First-principles data

With HSE06, we obtain for a sheet of SnZnS2 (two layers, parallel, S over a hollow) a density of states within about 0.2 eV of the Fermi level of 0.184 states/eV per atom.
Calculations on LaTiFe2Ge2 (space group P-3m1, #164) with BLYP yield a density of states within about 0.2 eV of the Fermi level of 0.694 states/eV per atom.
Calculations on the (001) surface of ZrGe (space group Pnma) (5.4 Å film) with r²SCAN+SOC yield a density of states within about 0.2 eV of the Fermi level of 0.515 states/eV per atom.
With BLYP, we obtain for CaRhCoP2 (space group I-4m2, #119) (+1.5% (100) biaxial strain) a density of states within about 0.2 eV of the Fermi level of 0.632 states/eV per atom, a spin polarisation near the Fermi level of 18.08 % and a largest spin moment on one atom of 0.489 μB.
With LDA, we obtain for La2Co2Si (space group R-3m, #166) a density of states within about 0.2 eV of the Fermi level of 1.089 states/eV per atom.
Calculations on Mg2IrPtCu4 (space group I4/mmm) with WC yield a density of states within about 0.2 eV of the Fermi level of 0.324 states/eV per atom.
Calculations on Sc2HfRh2 (space group P-3m1, #164) with PBEsol+SOC yield a density of states within about 0.2 eV of the Fermi level of 0.692 states/eV per atom.
Calculations on Nb2ZrSe4Te2 (space group P-3m1, #164) with rev-vdW-DF2 yield a density of states within about 0.2 eV of the Fermi level of 0.565 states/eV per atom.
Calculations on LuHI (space group R-3m, #166) with BEEF-vdW (remark: doubtful: the average over energy may be far from the value at the Fermi level itself, and can even change the other way) yield a density of states within about 0.2 eV of the Fermi level of 0.342 states/eV per atom.
Calculations on Sn2PbSi (space group P-6m2, #187) with TM (remark: doubtful: the cell isn't fully relaxed) yield a density of states within about 0.2 eV of the Fermi level of 0.231 states/eV per atom.
Calculations on a (110)-oriented Au2CuSn3 surface (space group Cmcm, #63) (8.3 Å thick layer) with r2SCAN yield a density of states within about 0.2 eV of the Fermi level of 0.421 states/eV per atom.
Calculations on VNbMo6 (space group Amm2, #38) with HSE06 yield a density of states within about 0.2 eV of the Fermi level of 0.362 states/eV per atom.
Calculations on TiPtAg (space group I4mm, #107) with LAK yield a density of states within about 0.2 eV of the Fermi level of 0.447 states/eV per atom and a mean Fermi velocity of 3.953 10⁵ m/s.
Calculations on Rh3Ge2 (space group P-3m1, #164) with optB88-vdW yield a density of states within about 0.2 eV of the Fermi level of 0.303 states/eV per atom.
With PBEsol, we obtain for RbReCl6 (space group R-3) a density of states within about 0.2 eV of the Fermi level of 0.566 states/eV per atom, a spin polarisation near the Fermi level of 99.97 %, a shear modulus (Hill average) of 5.25 GPa, a Young's modulus (Hill average) of 13.65 GPa, an elastic constant C11 of 16.47 GPa and an elastic constant C12 of 7.65 GPa.
Calculations on AgLaCu (space group P4/nmm, #129) with r2SCAN yield a density of states within about 0.2 eV of the Fermi level of 0.860 states/eV per atom, a Drude plasma energy (mean over directions) of 4.330 eV, a Drude plasma energy (in the basal plane) of 4.835 eV, a Drude plasma energy (along c) of 3.079 eV, a resistivity times mean free path, ρλ (mean over directions) of 11.53 10⁻¹⁶ Ω m² and a resistivity times mean free path, ρλ (in the basal plane) of 9.303 10⁻¹⁶ Ω m².
With r2SCAN, we obtain for Zr5Ni4Al (space group P4/m) (-0.8% uniaxial strain along [110]) a density of states within about 0.2 eV of the Fermi level of 0.622 states/eV per atom, an energy relative to the unstrained cell of 0.507 meV/atom and a uniaxial stress, positive in tension of -1.069 GPa.
Calculations on gamma-MoNi3 (+2.4% (010) biaxial strain) with LDA yield a density of states within about 0.2 eV of the Fermi level of 0.682 states/eV per atom, an energy relative to the unstrained cell of 19.49 meV/atom and a mean in-plane stress, positive in tension of 11.45 GPa.
Calculations on ZrFeCo4 (space group F-43m) with LDA yield a density of states within about 0.2 eV of the Fermi level of 1.244 states/eV per atom, a spin polarisation near the Fermi level of -55.23 % and a largest spin moment on one atom of 2.679 μB.
Calculations on Cr3B2 (space group P4/mbm, #127) with PBEsol yield a density of states within about 0.2 eV of the Fermi level of 0.772 states/eV per atom.
With r2SCAN, we obtain for LiTiSe2 (space group R-3m, #166) (with the lattice vectors of LiCrSe2) a density of states within about 0.2 eV of the Fermi level of 0.338 states/eV per atom, a mean Fermi velocity of 2.244 10⁵ m/s, a spin polarisation near the Fermi level of 92.39 % and a largest spin moment on one atom of 0.874 μB.
With r2SCAN, we obtain for Nb3VGa2C2 (space group P3m1, #156) a density of states within about 0.2 eV of the Fermi level of 0.467 states/eV per atom.
With r2SCAN, we obtain for PdIn2 (space group Fm-3m, #225) a density of states within about 0.2 eV of the Fermi level of 0.359 states/eV per atom and a mean Fermi velocity of 12.27 10⁵ m/s.
Calculations on a (100)-oriented Au2Ag surface (space group Cmcm, #63) (4.1 Å thick layer) with PBEsol (remark: doubtful) yield a density of states within about 0.2 eV of the Fermi level of 0.305 states/eV per atom.
With AM05, we obtain for Al4Se3Po2 (space group C2/m, #12) a density of states within about 0.2 eV of the Fermi level of 0.282 states/eV per atom.
With r²SCAN+SOC, we obtain for Hf2Ti2NbN5 (space group R-3m, #166) (+1.2% (0001) biaxial strain) a density of states within about 0.2 eV of the Fermi level of 0.357 states/eV per atom.
Calculations on V2Cu2C (space group R-3m) (on the lattice of V2Pd2C) with PBEsol yield a density of states within about 0.2 eV of the Fermi level of 0.831 states/eV per atom, a Drude plasma energy (mean over directions) of 3.535 eV, a Drude plasma energy (in the basal plane) of 3.612 eV, a Drude plasma energy (along c) of 3.377 eV, a resistivity times mean free path, ρλ (mean over directions) of 10.67 10⁻¹⁶ Ω m² and a resistivity times mean free path, ρλ (in the basal plane) of 9.813 10⁻¹⁶ Ω m².
Calculations on Ag4Pd4Ge (space group I4/mmm, #139) with r2SCAN yield a density of states within about 0.2 eV of the Fermi level of 0.383 states/eV per atom.
Calculations on PbSn (space group Pmma, #51) with TPSS yield a density of states within about 0.2 eV of the Fermi level of 0.202 states/eV per atom and a mean Fermi velocity of 6.782 10⁵ m/s.
With HSE06, we obtain for TaSi (space group Pnma, #62) (uniaxial [001] strain of +0.5%) a density of states within about 0.2 eV of the Fermi level of 0.402 states/eV per atom, an energy relative to the unstrained cell of 0.412 meV/atom and a uniaxial stress, positive in tension of 1.752 GPa.
With HSE06, we obtain for the (010) surface of HfZr3Nb (space group P-1) (21.0 Å film) a density of states within about 0.2 eV of the Fermi level of 0.924 states/eV per atom.
Calculations on Sc5SiSeS3 (space group Cm, #8) (-3.6% (010) biaxial strain) with r2SCAN yield a density of states within about 0.2 eV of the Fermi level of 0.387 states/eV per atom and a mean in-plane stress, positive in tension of -10.73 GPa.